Ag2Se2SnTe in Cmc21, #36, H_{i} center by r²SCAN+rVV10 with HSE06 band edges => charge-state transition level (+/-) referenced to the VBM 0.62 eV, charge-state transition level (+/-) under the CBM 0.13 eV